Calculated properties

Within r2SCAN, AsCoZr (P6_3mc) is found to have a density of 8.01 g/cm³, a cohesive energy of 5.22 eV/atom and a states at Fermi level of 0.087 per eV per atom. ordered Zn0.75Hg0.25Se (P-43m) was studied in revPBE+D3, where its energy of mixing from ZnSe and HgSe in the F-43m structure equals 10.43 meV/atom. InNaSnZn2 (P4/nmm) was studied in r2SCAN, where its density equals 5.62 g/cm³, its cohesive energy equals 2.01 eV/atom and its states at Fermi level equals 0.27 per eV per atom. RuCu3 (P-6m2) was studied in MACE-MPA-0 (machine-learned potential), where its lowest optical phonon at the zone centre (negative if imaginary) equals 78.87 cm⁻¹.